{"compound": "Cu2NbAs2 (copper niobium arsenide)", "space_group": "P-3m1", "method": "HSE12s", "lowest ω_opt(Γ) (< 0 if imaginary) [cm^-1]": 105.7}
{"compound": "Cu4Hg2SiGeS8", "space_group": "Pm", "system": "[100] axis strained uniaxially by +0.5%", "method": "PBEsol", "lowest ω_opt(Γ) (< 0 if imaginary) [cm^-1]": 33.35}
{"compound": "BaCaN4", "space_group": "C2", "method": "PBEsol", "lowest ω_opt(Γ) (< 0 if imaginary) [cm^-1]": 124.2}
{"compound": "BaMgCu2V2O8", "space_group": "P-3", "method": "PET-OMAD-S (machine-learned potential)", "lowest ω_opt(Γ) (< 0 if imaginary) [cm^-1]": 78.58}
{"compound": "TiIrCu intermetallic", "space_group": "Cmcm", "system": "at the lattice parameters of TiCoCu", "method": "PBEsol", "lowest ω_opt(Γ) (< 0 if imaginary) [cm^-1]": 68.58}
{"compound": "Co2Si2Ge", "space_group": "P-3m1", "method": "SevenNet-0 (machine-learned potential)", "lowest ω_opt(Γ) (< 0 if imaginary) [cm^-1]": 113.9}
{"compound": "LaIrAl", "space_group": "P-62m", "method": "PBEsol", "lowest ω_opt(Γ) (< 0 if imaginary) [cm^-1]": 65.90, "phonon-limited in-plane resistivity ρab at 300 K [uOhm cm]": 84.35, "e-ph resistivity at 300 K (I ∥ c) [uOhm cm]": 89.90, "electron-phonon coupling constant λ": 0.537, "electronic MFP λe (T = 300 K) [nm]": 3.307}
{"compound": "AgPt intermetallic", "space_group": "P4/nmm", "method": "PBEsol", "lowest ω_opt(Γ) (< 0 if imaginary) [cm^-1]": 81.35, "phonon-limited in-plane resistivity ρab at 300 K [uOhm cm]": 9.258, "e-ph resistivity at 300 K (I ∥ c) [uOhm cm]": 15.03, "electron-phonon coupling constant λ": 0.364, "electronic MFP λe (T = 300 K) [nm]": 10.76}
{"compound": "Al7As3Sb4", "space_group": "R3m", "method": "PET-MAD-S 1.6+D3(BJ) (machine-learned potential)", "lowest ω_opt(Γ) (< 0 if imaginary) [cm^-1]": 33.07, "average lattice thermal conductivity at 300 K [W/m·K]": 26.10, "κ_lat ⊥ c at 300 K [W/m·K]": 29.84, "lattice thermal conductivity parallel to c (300 K) [W/m·K]": 18.62, "direction-averaged lattice contribution to the thermal conductivity at 300 K with every element isotopically pure [W/m·K]": 26.40}
{"compound": "orthorhombic NiGe", "space_group": "Pnma", "system": "[001] axis strained uniaxially by -2%", "method": "HSE06", "lowest ω_opt(Γ) (< 0 if imaginary) [cm^-1]": 109.2}
{"compound": "Ca3Sb2S4Te2", "space_group": "R-3m", "system": "-0.75% equibiaxial strain in (0001)", "method": "r²SCAN+D3(BJ)", "lowest ω_opt(Γ) (< 0 if imaginary) [cm^-1]": 25.32}
{"compound": "SrCaNCl", "space_group": "R3m", "method": "PBEsol", "lowest ω_opt(Γ) (< 0 if imaginary) [cm^-1]": 115.2, "relative permittivity εr (electronic contribution, averaged over directions)": 4.824, "average lattice thermal conductivity at 300 K [W/m·K]": 4.093, "κ_lat ⊥ c at 300 K [W/m·K]": 5.049, "lattice thermal conductivity parallel to c (300 K) [W/m·K]": 2.181, "direction-averaged lattice contribution to the thermal conductivity at 300 K with every element isotopically pure [W/m·K]": 4.169}
{"compound": "CaScLi2Ga2 intermetallic", "space_group": "P-3m1", "method": "PET-OMat-S (machine-learned potential)", "lowest ω_opt(Γ) (< 0 if imaginary) [cm^-1]": 87.64}
{"compound": "MoCl3", "space_group": "R-3c", "method": "HSE06", "lowest ω_opt(Γ) (< 0 if imaginary) [cm^-1]": 111.9}
{"compound": "Cu2SnSb (copper tin antimonide)", "space_group": "R-3m", "method": "PBEsol", "lowest ω_opt(Γ) (< 0 if imaginary) [cm^-1]": 90.70}
{"compound": "Sn2InN", "space_group": "R3m", "method": "PBEsol", "lowest ω_opt(Γ) (< 0 if imaginary) [cm^-1]": -46.29}